## Sc3Al (P63/mmc)
DFT-PBEsol results
cell volume (Z = 2): 167.8 Å³

## Cs2CoCl5F (I4mm)
DFT (r2SCAN) results
cell volume: 517.5 Å³
number of formula units Z: 2

## Cd4S3Se (P3m1)
Stillinger-Weber (force field) results
cell volume: 204.2 Å³
number of formula units Z: 1
volume per atom: 25.52 Å³

## In3B3N4As2 (Amm2)
rev-vdW-DF2 results
cell volume (Z = 2): 401.0 Å³

## beta-HGaO2
DFT (LDA) results
cell volume (Z = 2): 60.55 Å³

## Zr10CrW (P-1)
DFT (r2SCAN) results
cell volume: 258.6 Å³
number of formula units Z: 1

## KPbGeO3F (P-6m2)
DFT (r2SCAN) results
cell volume (Z = 1): 135.9 Å³

## zinc-blende GaBi (F-43m)
DFT-PBE results
cell volume (Z = 4): 267.3 Å³
volume per atom: 33.41 Å³

## Na3Li2RuO4 (C2)
DFT (r2SCAN) results
cell volume (Z = 2): 258.7 Å³

## Ga4AsN3 (P-43m)
DFT (r2SCAN) results
cell volume: 111.1 Å³
number of atoms in the cell: 8

## TaPdGe (P4/nmm)
PET-OMAD-S (machine-learned potential) results
cell volume: 98.55 Å³
number of atoms in the cell: 6

## MgTe (F-43m)
r2SCAN+rVV10 results
cell volume (Z = 4): 267.3 Å³

## TiTaSi (Fddd)
DFT (r2SCAN) results
cell volume: 757.0 Å³
number of atoms in the cell: 48

## Hf2SnC MAX phase (P63/mmc)
DFT-PBEsol results
cell volume: 135.6 Å³
number of atoms in the cell: 8

## ScPt6Bi (P4/mmm)
SevenNet-l3i5 (machine-learned potential) results
cell volume (Z = 1): 137.6 Å³

## La2InAl (P4/mmm)
r2SCAN+D3(BJ) results
cell volume: 115.2 Å³
number of atoms in the cell: 4